La3Ag3Sb4 (space group I-43d) by r²SCAN+rVV10 => bulk modulus 72 GPa
InGaAl4N3P3 (space group Cm), -1.5% [100] uniaxial strain by hybrid DFT (HSE06) => calculated band gap 1.18 eV
MgGaRhO4 (space group P4122) by DFT (r2SCAN) => electron effective mass for density of states calculations 1.2 mₑ, CB effective density of states at 300 K 3.4e+19 cm^-3, energy separation to the next conduction band 0.00 eV, m_h* 2.4 mₑ, hole DOS mass m_dh 2.3 mₑ, valence band effective density of states N_v at 300 K 8.8e+19 cm^-3
Na2CuAlP2 (space group Ibam) by DFT (r2SCAN) => electron effective mass for density of states calculations 1.1 mₑ, CB effective density of states at 300 K 2.9e+19 cm^-3, energy separation to the next conduction band 0.31 eV, m_h* 0.54 mₑ, hole DOS mass m_dh 0.78 mₑ, valence band effective density of states N_v at 300 K 1.7e+19 cm^-3
KLiScBr5 (space group C2/c) by hybrid DFT (HSE06) => calculated band gap 4.30 eV
Ni2Pd (space group Immm), (031) facet by DFT (r2SCAN) => E_vac − E_F 4.72 eV
HP-clinoenstatite MgSiO3, temp. 300 K by DFT (r2SCAN) => median phonon group velocity (heat-carrying modes, κ_max direction) 4.2 km s⁻¹, median phonon lifetime (heat-carrying modes, κ_max direction) 6.7 ps
CsCrI3 (space group Pbcn) by r²SCAN+U+rVV10 shifted to the HSE06 gap => index of refraction for a-polarized light (589 nm) 2.18, n_b(589 nm) 2.18, refractive index for 589 nm light polarised parallel to the c-axis 2.06